Pb5Au2 [R-3m], at 0.5 GPa by HISS+SOC => mean density of states in a window of roughly ±0.2 eV centred on E_F 0.369 states/eV per atom
Sn2InPd3 [P-6m2], at 2 GPa by r²SCAN => mean density of states in a window of roughly ±0.2 eV centred on E_F 0.445 states/eV per atom
AlCoNiTi [F-43m] by HSE06 (remark: doubtful: a missing or small moment may come from starting with too little spin, or none) => mean density of states in a window of roughly ±0.2 eV centred on E_F 0.642 states/eV per atom, avg. Fermi velocity v_F 3.741 10⁵ m/s, second-order elastic constant C11 151.9 GPa, second-order elastic constant C12 214.1 GPa, second-order elastic constant C44 118.7 GPa
WPt2 [Immm], at 4 GPa by rev-vdW-DF2 => mean density of states in a window of roughly ±0.2 eV centred on E_F 0.553 states/eV per atom, avg. Fermi velocity v_F 5.692 10⁵ m/s